Computed values

According to r2SCAN, orthorhombic Cu2CdGeS2Te2 (Fmm2) has a volume of the unit cell of 766.7 Å³ and a number of atoms in the cell of 32. According to r2SCAN, tetragonal intermetallic SrNiGa3 (I4mm) has a unit cell volume of 191.2 Å³ and a number of atoms in the cell of 10. At the SevenNet-0 (machine-learned potential) level, rhombohedral AlGa3P4 (aluminum gallium phosphide) (R3m) shows a unit cell volume (hexagonal axes) of 501.0 Å³, a number of formula units Z of 3 and a volume per atom of 20.87 Å³. At the PBE level, trigonal intermetallic TiTa2 (P-3m1) shows a unit cell volume (Z = 1) of 53.73 Å³. According to r²SCAN+rVV10, tetragonal Li2SrGeTe4 (I-42m) has a unit-cell volume (16 atoms) of 481.6 Å³. According to PBEsol, Ti2CuPtGa2 (P-6m2) has a cell volume V of 87.29 Å³ and a number of formula units Z of 1. At the r2SCAN level, Al2BP3 (P3m1) shows a volume of the conventional unit cell of 210.7 Å³ and a number of formula units Z of 2. At the r2SCAN level, tetragonal intermetallic Sr4CaCdAl14 (I-42m) shows a volume of the conventional unit cell (40 atoms) of 943.6 Å³. According to r2SCAN, cubic intermetallic MgMn7 (Im-3m) has a unit cell volume (Z = 2) of 249.0 Å³. At the SevenNet-0 (machine-learned potential) level, tetragonal B2SbAs (P-4m2) shows a volume of the unit cell of 64.50 Å³ and a number of formula units Z of 1. According to r2SCAN, tetragonal Rb2CaMgH6 (rubidium calcium magnesium hydride) (P4/mmm) has a unit cell volume (Z = 1) of 160.4 Å³ and a volume per atom of 16.04 Å³. According to mBEEF, Rb2InScS4 (P2/m) has a conventional cell volume (Z = 1) of 203.3 Å³ and a volume per atom of 25.41 Å³. According to MACE-MPA-0 (machine-learned potential), AuCu (Pm-3m) has a unit cell volume of 30.25 Å³ and a number of atoms in the cell of 2. At the PBEsol level, PdSe (P63mc) shows a volume of the conventional unit cell of 85.03 Å³ and a number of formula units Z of 2. At the PET-OMAD-S (machine-learned potential) level, monoclinic Ge3C (P2_1/m) shows a unit cell volume (Z = 2) of 137.8 Å³. At the HSE06 level, monoclinic LiVMoO6 (lithium vanadium molybdenum oxide) (Cm) shows a cell volume (18 atoms) of 212.9 Å³ and a volume per atom of 11.83 Å³. According to PBEsol, cubic Laves phase TiCo2 (remark: doubtful) has a unit cell volume (Z = 8) of 280.2 Å³ and a volume per atom of 11.68 Å³. At the PET-OMAD-S (machine-learned potential) level, orthorhombic intermetallic PtZn3 (Pmm2) shows a conventional cell volume of 55.50 Å³, a number of atoms in the cell of 4 and a volume per atom of 13.88 Å³. According to PBE, trigonal Pb3S2Se (P-3m1) has a volume of the unit cell of 167.6 Å³ and a number of formula units Z of 1. According to PBEsol+D3, monoclinic Sn2H2Cl4 (P2_1/c) (remark: doubtful: it relaxed to a cell whose proportions differ from the given one's by over 8%) has a unit cell volume of 362.4 Å³ and a number of formula units Z of 2. At the HSE06+D3 level, tetragonal PtSnGe2As4 (I-42m) shows a unit cell volume (Z = 2) of 375.4 Å³ and a volume per atom of 23.46 Å³. At the r2SCAN level, tetragonal LiBaAgSiS4 (I-4) shows a unit cell volume (Z = 2) of 359.5 Å³. According to r2SCAN, cubic EuMg2F6 (europium magnesium fluoride) (Fm-3m) has a unit cell volume (Z = 4) of 474.1 Å³. At the r2SCAN level, cubic CaRe2O8 (calcium rhenium oxide) (P2_13) shows a unit cell volume of 894.1 Å³ and a number of atoms in the cell of 44.